First-principles data

1. trigonal TaReS₂Se₂ (space group #156): optB88-vdW cell volume V 122.9 Å³, number of atoms in the cell 6
2. monoclinic W₄Cr₃ (space group #12): MACE-MPA-0 (machine-learned potential) cell volume V (Z = 2) 201.3 Å³
3. monoclinic ScOF (space group #14): r2SCAN+rVV10 cell volume V 136.1 Å³, number of atoms in the cell 12
4. Ir2Al2Ge (space group P-3m1): BEEF-vdW cell volume V 80.24 Å³, number of formula units Z 1
5. tetragonal Ba₂Ga (space group #139): r²SCAN cell volume V 263.9 Å³, number of atoms in the cell 6
6. monoclinic TcO(SO₄) (space group #15): r²SCAN cell volume V (Z = 4) 351.7 Å³
7. cubic PbS₂ (space group #227): r²SCAN cell volume V (Z = 16) 1269 Å³
8. orthorhombic ordered Ta₀.₂₅Nb₀.₇₅Ni₃ (space group #71): PBEsol cell volume V (32 atoms) 380.5 Å³